Calculated properties

compound; symmetry; functional; result
Pt3Sn; P63/mmc, no. 194; r²SCAN; volume of the conventional unit cell (Z = 6) 391.9 Å³
CaFeO2; C2/m; HSE; "volume of the conventional unit cell (8 atoms) 100.1 Å³; volume per atom 12.52 Å³"
HgGaO2; P63/mmc, no. 194; GGA-PBEsol; "volume of the conventional unit cell 104.1 Å³; number of atoms in the cell 8"
NbPS; C2/m, no. 12; PET-MAD-S 1.6 (machine-learned potential); "volume of the conventional unit cell 195.5 Å³; number of atoms in the cell 12"
Zr2Se3S; Cm; r2SCAN+rVV10; "volume of the conventional unit cell 300.5 Å³; number of formula units Z 2"
cubic BaZrO3; -; AM05; volume of the conventional unit cell (5 atoms) 73.62 Å³
BeCuAgCl4; I-4, no. 82; PBEsol+U; "volume of the conventional unit cell (Z = 2) 308.2 Å³; volume per atom 22.01 Å³"
LaTiO2S; P4/mmm, no. 123; GGA-PBE; volume of the conventional unit cell (5 atoms) 76.75 Å³